First-principles data

r2SCAN gives Mg5Pt4Au [P4/mmm, No. 123] (remark: metallic, and in good metals electrons carry most of the heat) a bulk modulus divided by modulus of rigidity of 2.20, a longitudinal wave velocity of 4.19 km s⁻¹, a vt of 2.23 km s⁻¹, an average speed of sound of 2.49 km s⁻¹, a Debye temperature TD of 295 K and an amorphous limit of the lattice thermal conductivity of 0.76 W/(m K).
r²SCAN+rVV10 shifted to the HSE06 gap gives Fr2YbBr4 [I4/mmm] a long-wavelength refractive index of 1.70, an electronic part of the relative permittivity (εel) of 2.88, a refractive index at a wavelength of 589 nm of 1.74, an optical anisotropy Δn in the long-wavelength limit of 0.011, a birefringence at a wavelength of 589 nm of 0.016 and a photon energy at which the direct absorption coefficient reaches 1 μm⁻¹ of 3.34 eV.